Simulation summary

r²SCAN+U shifted to the HSE06 gap run on La2MgMnO6 (R-3) finished: optical absorption edge at 1 μm⁻¹ (direct transitions only) = 4.29 eV, computed onset–gap separation (E_onset − E_gap) = 0.26 eV, optical absorption edge at 10 μm⁻¹ (direct transitions only) = 4.50 eV, α_direct at λ = 589 nm = 0.00 per μm, ideal solar cell efficiency η (thickness L = 0.5 μm, direct absorption) = 0.0 %